AgPtGaO₄ (space group Imma, No. 74) by r2SCAN meta-GGA => second-order elastic constant C11 204 GPa, second-order elastic constant C12 113 GPa, second-order elastic constant C13 127 GPa, second-order elastic constant C22 294 GPa, second-order elastic constant C23 153 GPa, second-order elastic constant C33 209 GPa
YbCuSb₂ (space group P4/nmm, No. 129) by r2SCAN meta-GGA => second-order elastic constant C11 117 GPa, second-order elastic constant C12 43.0 GPa, second-order elastic constant C13 39.0 GPa, second-order elastic constant C33 77.8 GPa, second-order elastic constant C44 18.0 GPa, second-order elastic constant C66 45.4 GPa
C13H21NO2 (space group P-1) by r2SCAN+rVV10 => second-order elastic constant C11 22.4 GPa, second-order elastic constant C12 6.2 GPa, second-order elastic constant C13 11.0 GPa, second-order elastic constant C22 16.7 GPa, second-order elastic constant C23 9.0 GPa, second-order elastic constant C33 28.2 GPa
ZnVMoO4 (space group C2/c) by r2SCAN+U => second-order elastic constant C44 52.3 GPa, second-order elastic constant C55 55.1 GPa, second-order elastic constant C66 76.5 GPa, second-order elastic constant C15 6.9 GPa, second-order elastic constant C25 -3.4 GPa, second-order elastic constant C35 10.0 GPa